First-principles data

With DFT-r2SCAN, we obtain for Mo2MnB4 (molybdenum manganese boride) [Immm] a conventional cell volume (14 atoms) of 131.9 Å³.

Calculations on CsInBr3 (cesium indium bromide) [Fm-3m] with r2SCAN+rVV10 yield a conventional cell volume (Z = 8) of 1478 Å³.

With DFT-PBEsol, we obtain for CoPt12Li3 intermetallic [P4/mmm] a conventional cell volume of 224.0 Å³ and a number of formula units Z of 1.

With DFT-r2SCAN, we obtain for Mg3O8Si2Sn [C2/m] a conventional cell volume (Z = 2) of 335.8 Å³ and a volume per atom of 11.99 Å³.

Calculations on AuCsS2Se [C2/c] with r2SCAN+rVV10 yield a conventional cell volume (Z = 4) of 580.8 Å³.

Calculations on TaNbCN [P3m1] with DFT-PBEsol yield a conventional cell volume of 53.17 Å³ and a number of formula units Z of 1.

Calculations on Nb4GaC3 [P63/mmc] with DFT-r2SCAN yield a conventional cell volume (Z = 2) of 206.1 Å³.

With DFT-r2SCAN, we obtain for Zr5Ni4Al intermetallic [P4/m] a conventional cell volume of 170.0 Å³, a number of formula units Z of 1 and a volume per atom of 17.00 Å³.

With DFT-PBEsol, we obtain for ordered InAs0.5Sb0.5 [P3m1] a conventional cell volume (4 atoms) of 125.5 Å³ and a volume per atom of 31.38 Å³.

With DFT-r2SCAN, we obtain for La2SnF8 (lanthanum tin fluoride) [C2/m] a conventional cell volume (22 atoms) of 314.6 Å³ and a volume per atom of 14.30 Å³.

With DFT-r2SCAN, we obtain for Ca2Ag [Pnma] a conventional cell volume of 398.0 Å³, a number of atoms in the cell of 12 and a volume per atom of 33.17 Å³.

Calculations on MoPd5Ag2 intermetallic [I4/mmm] with DFT-PBEsol (remark: doubtful: it relaxed to a cell whose proportions differ from the given one's by over 8%) yield a conventional cell volume of 241.1 Å³ and a number of atoms in the cell of 16.

With DFT-r2SCAN, we obtain for AgHgS (silver mercury sulfide) [C2/m] a conventional cell volume of 290.0 Å³ and a number of atoms in the cell of 12.

Calculations on ZrMnPt2 [I-4m2] with DFT-r2SCAN yield a conventional cell volume of 131.0 Å³, a number of formula units Z of 2 and a volume per atom of 16.37 Å³.

Calculations on GaInNSb [R3m] with DFT (LDA) yield a conventional cell volume (hexagonal axes, Z = 3) of 230.3 Å³.

With DFT-r2SCAN, we obtain for GeSbTi [P4/nmm] a conventional cell volume of 112.9 Å³ and a number of atoms in the cell of 6.

Calculations on CsAgF5 (cesium silver fluoride) [P4/nmm] with DFT-r2SCAN yield a conventional cell volume of 263.8 Å³ and a number of atoms in the cell of 14.

With DFT-PBE, we obtain for Ru2Al3 intermetallic [I4/mmm] a conventional cell volume (Z = 2) of 138.2 Å³ and a volume per atom of 13.82 Å³.

With HISS, we obtain for sodium ozonide [P21] (remark: doubtful: it relaxed to a cell whose proportions differ from the given one's by over 8%) a conventional cell volume (8 atoms) of 106.3 Å³.

With SevenNet-0 (machine-learned potential), we obtain for rutile MoO2 [P42/mnm] (remark: doubtful: it relaxed to a cell whose proportions differ from the given one's by over 8%) a conventional cell volume (6 atoms) of 73.15 Å³.

With DFT-PBE, we obtain for Dy2Mn14In3 intermetallic [R-3] a conventional cell volume (hexagonal axes, 57 atoms) of 915.4 Å³.

With DFT-r2SCAN, we obtain for La4Ti2N4Te3S [Amm2] a conventional cell volume of 589.2 Å³ and a number of atoms in the cell of 28.

Calculations on AgC8CuN8Ni2 [Amm2] with rVV10 (remark: doubtful) yield a conventional cell volume of 637.8 Å³ and a number of formula units Z of 2.

Calculations on Hf2TaWC4 (hafnium tantalum tungsten carbide) [C2/m] with SevenNet-0 (machine-learned potential) yield a conventional cell volume (16 atoms) of 185.9 Å³.

With DFT-PBE, we obtain for Lu5Mn2C7 (lutetium manganese carbide) [Cmmm] a conventional cell volume of 359.5 Å³ and a number of formula units Z of 2.

Calculations on W3GeSi5 [Fmm2] with SevenNet-0 (machine-learned potential) yield a conventional cell volume (Z = 4) of 503.2 Å³ and a volume per atom of 13.98 Å³.

Calculations on Ga5AlN6 (gallium aluminum nitride) [R3] with GFN1-xTB (tight binding) yield a conventional cell volume (hexagonal axes, Z = 3) of 462.5 Å³.

With DFT-r2SCAN, we obtain for CoCuAl2 [Fm-3m] a conventional cell volume of 194.2 Å³ and a number of atoms in the cell of 16.

With DFT-PBEsol, we obtain for ordered Mo0.5W0.5O3 [Pma2] a conventional cell volume (16 atoms) of 223.2 Å³ and a volume per atom of 13.95 Å³.

Calculations on MgZrRhIn intermetallic [F-43m] with r2SCAN-L yield a conventional cell volume of 300.1 Å³ and a number of formula units Z of 4.

Calculations on CdZn2S3 (cadmium zinc sulfide) [P3m1] with DFT-PBE yield a conventional cell volume (6 atoms) of 132.6 Å³.

Calculations on MnCoPtNi intermetallic [Pmmm] with MACE-MPA-0 (machine-learned potential) yield a conventional cell volume (4 atoms) of 51.43 Å³ and a volume per atom of 12.86 Å³.